DFT results

Compound & Space group & Functional & Harmonic phonon heat capacity at 298 K calculated with a machine-learned potential [J/(mol K)] \\
\hline
NaF2 & P-1 & a learned potential, harmonic, at constant volume, on a structure that the potential relaxed and DFT didn't & 66.0 \\